First-principles data

inverse perovskite Sc₃AlN | r2SCAN meta-GGA | elastic constant C11: 240 GPa | elastic constant C12: 53.9 GPa | elastic constant C44: 94.1 GPa
Y₄Ru₃Pd [P4/mmm] | r2SCAN meta-GGA | elastic constant C11: 173 GPa | elastic constant C12: 95.7 GPa | elastic constant C13: 73.4 GPa | elastic constant C33: 192 GPa | elastic constant C44: 38.2 GPa | elastic constant C66: 57.6 GPa
Sn₄TeSeS₂ [P2/m] | r2SCAN+rVV10 | elastic constant C44: 48.9 GPa | elastic constant C55: 49.3 GPa | elastic constant C66: 34.0 GPa | elastic constant C15: -22.8 GPa | elastic constant C25: 20.9 GPa | elastic constant C35: 0.5 GPa
Sr₃Al₄O₉ [P1̄] | r2SCAN meta-GGA | elastic constant C45: 0.6 GPa | elastic constant C46: 0.0 GPa | elastic constant C56: 10.8 GPa
LiBa₂Fe₂N₃ [C2/c] | r2SCAN meta-GGA | elastic constant C11: 97.6 GPa | elastic constant C12: 44.5 GPa | elastic constant C13: 54.7 GPa | elastic constant C22: 140 GPa | elastic constant C23: 50.3 GPa | elastic constant C33: 89.7 GPa
Ca₆Ni₅O₁₅ [P2₁] | r2SCAN+U | elastic constant C44: 46.2 GPa | elastic constant C55: 84.5 GPa | elastic constant C66: 61.0 GPa | elastic constant C15: -12.3 GPa | elastic constant C25: -0.2 GPa | elastic constant C35: -26.9 GPa
PdSe₆Br₂ [P1̄] | r2SCAN+rVV10 | elastic constant C44: 21.5 GPa | elastic constant C55: 7.5 GPa | elastic constant C66: 11.5 GPa | elastic constant C14: 4.5 GPa | elastic constant C15: -1.1 GPa | elastic constant C16: -1.0 GPa
CsMoO2(NO3)3 [C2] | r2SCAN meta-GGA | elastic constant C46: -0.1 GPa
MgZr₂Se₄ [P2/m] | r2SCAN meta-GGA | elastic constant C44: 35.6 GPa | elastic constant C55: 39.4 GPa | elastic constant C66: 44.3 GPa | elastic constant C15: -4.4 GPa | elastic constant C25: 5.6 GPa | elastic constant C35: 3.1 GPa
La₇Fe₄C₉ [C2/m] | r2SCAN meta-GGA | elastic constant C11: 194 GPa | elastic constant C12: 48.5 GPa | elastic constant C13: 62.1 GPa | elastic constant C22: 199 GPa | elastic constant C23: 32.3 GPa | elastic constant C33: 170 GPa
TiMnPtAl [F4̄3m] | r2SCAN meta-GGA | elastic constant C11: 360 GPa | elastic constant C12: 132 GPa | elastic constant C44: 126 GPa
Rh₃IrB₃ [R3̄] | r2SCAN meta-GGA | elastic constant C15: 13.6 GPa
Ti₂VCo [P4/mmm] | r2SCAN meta-GGA | elastic constant C11: 214 GPa | elastic constant C12: 68.8 GPa | elastic constant C13: 90.5 GPa | elastic constant C33: 231 GPa | elastic constant C44: 73.4 GPa | elastic constant C66: 55.4 GPa
MnPdCu₄ [C2/m] | r2SCAN meta-GGA | elastic constant C46: 2.1 GPa
Ca2BiF [P4/nmm] | r2SCAN meta-GGA | elastic constant C11: 81.9 GPa | elastic constant C12: 35.0 GPa | elastic constant C13: 19.4 GPa | elastic constant C33: 119 GPa | elastic constant C44: 17.7 GPa | elastic constant C66: 44.5 GPa
MgNi₂TeO₆ [P2₁/c] | r2SCAN+U | elastic constant C11: 330 GPa | elastic constant C12: 110 GPa | elastic constant C13: 76.0 GPa | elastic constant C22: 297 GPa | elastic constant C23: 96.6 GPa | elastic constant C33: 179 GPa
SrCd2Br6·8H2O [P21212] | r2SCAN+rVV10 | elastic constant C44: 12.8 GPa | elastic constant C55: 11.3 GPa | elastic constant C66: 12.3 GPa
MgHf2Zn6 [P6/mmm] | r2SCAN meta-GGA | elastic constant C11: 200 GPa | elastic constant C12: 55.3 GPa | elastic constant C13: 63.7 GPa | elastic constant C33: 154 GPa | elastic constant C44: 67.9 GPa
Sc₂Mg₂Pt₃ [R3̄m] | r2SCAN meta-GGA | elastic constant C11: 178 GPa | elastic constant C12: 93.3 GPa | elastic constant C13: 73.1 GPa | elastic constant C33: 154 GPa | elastic constant C44: 41.5 GPa | elastic constant C14: 10.5 GPa
θ-aluminium oxide | r2SCAN meta-GGA | elastic constant C11: 298 GPa | elastic constant C12: 123 GPa | elastic constant C13: 148 GPa | elastic constant C22: 428 GPa | elastic constant C23: 70.7 GPa | elastic constant C33: 446 GPa
WFe₂Pt₉ [P4/mmm] | r2SCAN meta-GGA | elastic constant C11: 353 GPa | elastic constant C12: 209 GPa | elastic constant C13: 209 GPa | elastic constant C33: 349 GPa | elastic constant C44: 126 GPa | elastic constant C66: 126 GPa
LaWBO₆ [P2₁] | r2SCAN meta-GGA | elastic constant C44: 29.1 GPa | elastic constant C55: 34.5 GPa | elastic constant C66: 60.6 GPa | elastic constant C15: -8.7 GPa | elastic constant C25: -15.1 GPa | elastic constant C35: 10.3 GPa
CaPtIn₆ [P4/mmm] | r2SCAN meta-GGA | elastic constant C11: 87.7 GPa | elastic constant C12: 37.1 GPa | elastic constant C13: 49.1 GPa | elastic constant C33: 89.9 GPa | elastic constant C44: 21.6 GPa | elastic constant C66: 22.0 GPa
MgV₃O₆ [P1] | r2SCAN+U | elastic constant C24: 42.1 GPa | elastic constant C25: 24.4 GPa | elastic constant C26: -38.4 GPa | elastic constant C34: 37.4 GPa | elastic constant C35: 19.7 GPa | elastic constant C36: -14.5 GPa
Sr₂GdCu₂GaO₇ [Ima2] | r2SCAN meta-GGA | elastic constant C44: 68.3 GPa | elastic constant C55: 51.0 GPa | elastic constant C66: 54.7 GPa
ordered Hf₀.₂₅Zr₀.₅Ti₀.₂₅ [I4̄m2] | r2SCAN meta-GGA | elastic constant C11: 106 GPa | elastic constant C12: 82.3 GPa | elastic constant C13: 82.5 GPa | elastic constant C33: 123 GPa | elastic constant C44: 56.8 GPa | elastic constant C66: 56.8 GPa
Y7Pt2Se2 [Imm2] | r2SCAN meta-GGA | elastic constant C11: 123 GPa | elastic constant C12: 55.5 GPa | elastic constant C13: 51.7 GPa | elastic constant C22: 121 GPa | elastic constant C23: 41.6 GPa | elastic constant C33: 90.4 GPa
Pd₇In₃ [C2/m] | r2SCAN meta-GGA | elastic constant C46: 1.3 GPa
wolframite-type NiMoO4 [P2/c] | r2SCAN+U | elastic constant C11: 239 GPa | elastic constant C12: 122 GPa | elastic constant C13: 120 GPa | elastic constant C22: 246 GPa | elastic constant C23: 114 GPa | elastic constant C33: 316 GPa
SrLaAsS [R3m] | r2SCAN+rVV10 and r2SCAN | elastic constant C11: 110 GPa | elastic constant C12: 32.2 GPa | elastic constant C13: 38.9 GPa | elastic constant C33: 91.3 GPa | elastic constant C44: 45.2 GPa | elastic constant C14: 11.4 GPa
Ga₄BiAs₃ [Amm2] | r2SCAN+rVV10 | elastic constant C44: 49.6 GPa | elastic constant C55: 48.2 GPa | elastic constant C66: 27.2 GPa
Mn₃CrSe₆ [R3̄] | r2SCAN meta-GGA | elastic constant C11: 96.4 GPa | elastic constant C12: 35.5 GPa | elastic constant C13: 32.7 GPa | elastic constant C33: 70.4 GPa | elastic constant C44: 24.4 GPa | elastic constant C14: 0.5 GPa